Calculated properties

At the rVV10 level, trigonal HfNbPtSe6 (P3m1, trigonal) shows a cell volume per atom of 23.8 Å³ per atom.
At the r²SCAN level, monoclinic LuAm2TaO6 (P21/c, monoclinic) shows a maximum sphere-projected spin moment of 6.11 μ_B and a ΔE (lowest non-altermagnetic order minus lowest altermagnetic order) of -13 meV per magnetic atom.
At the LDA level, orthorhombic Cu4In (Imma, orthorhombic) shows a D(E) averaged from about 0.2 eV below to about 0.2 eV above EF of 0.298 states/eV per atom.
According to LDA, cubic ScTi3N4 (Pm-3m, cubic) has a D(E) averaged from about 0.2 eV below to about 0.2 eV above EF of 0.394 states/eV per atom.